DFT results

Ge$_{9}$Si$_{7}$ (Pm) by WC → volume of the unit cell 351.0 Å³, number of formula units Z 1
GePTa$_{2}$ (Pc) by MACE-MPA-0 (machine-learned potential) → volume of the unit cell 133.0 Å³, number of formula units Z 2
ordered Ga$_{0.5}$Al$_{0.5}$As (P3m1) by GGA-PBEsol → volume of the unit cell 273.8 Å³, number of atoms in the cell 12, volume per atom 22.82 Å³
Pb2Zn5S4Se3 (R3m) by r²SCAN → volume of the unit cell (hexagonal axes, 42 atoms) 1028 Å³